r2SCAN+rVV10 gives Rb3AgI2 (I4/mmm, #139) an energy above hull (E_hull) of 102 meV per atom, an atomisation energy per atom of 2.47 eV/atom, a density ρ of 3.57 g/cc and a formation energy E_f calculated with spin–orbit coupling (SOC) of -1.027 eV/atom.
RPBE gives Heusler alloy Ru2TiGe a ΔH_f of -0.66 eV/atom.
r²SCAN predicts that NaBa2ReN4 (P21/m, #11) has an energy above hull (E_hull) of 0.0 meV per atom, an atomisation energy per atom of 4.91 eV/atom, a density ρ of 6.13 g/cc and a formation energy E_f calculated with spin–orbit coupling (SOC) of -0.920 eV/atom.
r²SCAN predicts that Gd3MnGaS7 (P63, #173) (T/K = 600) has a lattice contribution to the thermal conductivity along a within one grain of size 100 nm of 0.71 W m⁻¹ K⁻¹, a lattice contribution to the thermal conductivity along b within one grain of size 100 nm of 0.71 W m⁻¹ K⁻¹ and a c-axis lattice thermal conductivity of a single 100 nm grain of 1.0 W m⁻¹ K⁻¹.